SiSn (R3m) by LDA => cell volume (hexagonal axes) 786.0 Å³, number of formula units Z 15
Fe2CoPd (Cmcm) by GGA-PBEsol => cell volume 195.4 Å³, number of atoms in the cell 16
ScRhAl2 (Cmcm) by r²SCAN => cell volume 272.0 Å³, number of atoms in the cell 16, volume per atom 17.00 Å³
SnGe3 (R-3) by MACE-MPA-0 (machine-learned potential) => cell volume (hexagonal axes) 580.9 Å³, number of formula units Z 6, volume per atom 24.20 Å³
IrAsS (Pmn21) by r²SCAN => cell volume 101.5 Å³, number of formula units Z 2
Ge3Si7 (R3m) by PET-OMAD-S (machine-learned potential) => cell volume (hexagonal axes) 622.3 Å³, number of formula units Z 3
MoOBrCl3 (P1) by rev-vdW-DF2 => cell volume (12 atoms) 283.9 Å³, volume per atom 23.66 Å³
LiAgFe2Te4 (I-42m) by r2SCAN+rVV10 => cell volume 458.4 Å³, number of formula units Z 2
Zr4CN2 (I4/mmm) by HSE06 => cell volume (Z = 2) 196.1 Å³
MnFeP2 (Pmc2_1) by r²SCAN => cell volume 94.72 Å³, number of formula units Z 2, volume per atom 11.84 Å³
Hf2Zr4RuSn2 (Amm2) by r²SCAN => cell volume 388.7 Å³, number of atoms in the cell 18
In4GaP4Sb (Imm2) by GGA-PBEsol => cell volume 517.9 Å³, number of atoms in the cell 20
LaTa2O5N (Pnma) by HSE06 => cell volume (36 atoms) 469.1 Å³
RbNaGe2I6 (P2_1) by r²SCAN => cell volume 762.6 Å³, number of formula units Z 2
Sn2SiS3Se3 (P3m1) by LDA => cell volume 197.7 Å³, number of atoms in the cell 9, volume per atom 21.97 Å³
MoC (P6_3mc) by GGA-PBEsol => cell volume 93.63 Å³, number of formula units Z 4
Ti4Hf2C5 (R-3m) by GGA-PBEsol => cell volume (hexagonal axes) 405.0 Å³, number of formula units Z 3
wurtzite MgSe (P6_3mc) by GGA-PBEsol => cell volume (Z = 2) 104.6 Å³
SrAs2O6 (P-31m) by r2SCANh => cell volume (9 atoms) 111.1 Å³
CaGeAs2O8 (C2/m) by r²SCAN => cell volume (24 atoms) 297.6 Å³
Bi2Sb2SeTe5 (C2/m) by LDA => cell volume 628.6 Å³, number of formula units Z 2
Na2InSbCl6 (R3) by r2SCAN+rVV10 => cell volume (hexagonal axes) 833.7 Å³, number of formula units Z 3
Cd3ZnSe4 (I-42m) by GGA-PBEsol => cell volume 424.7 Å³, number of formula units Z 2
Hg3S2Se (P6_3mc) by LDA => cell volume 312.1 Å³, number of atoms in the cell 12
Pd7PtIn2Al2 (Pmm2) by r2SCAN+rVV10 => cell volume 182.4 Å³, number of formula units Z 1, volume per atom 15.20 Å³
TiPt2S2Se4 (P-3m1) by rev-vdW-DF2 => cell volume 185.4 Å³, number of formula units Z 1
Ga3V3As8 (P-6) by SevenNet-0 (machine-learned potential) => cell volume (Z = 1) 351.8 Å³
Ru6CoNi (Pm-3) by SevenNet-l3i5 (machine-learned potential) => cell volume (Z = 1) 106.3 Å³
CsSc10Hf4S24 (P2/m) by r2SCAN+rVV10 => cell volume 1004 Å³, number of atoms in the cell 39
Ga2NAs (P3m1) by revTPSS => cell volume 66.96 Å³, number of formula units Z 1
YCoGe2O7 (Cmme) by PBE+U => cell volume 500.3 Å³, number of formula units Z 4, volume per atom 11.37 Å³
PtGaAl (P4/nmm) by r²SCAN => cell volume 103.5 Å³, number of formula units Z 2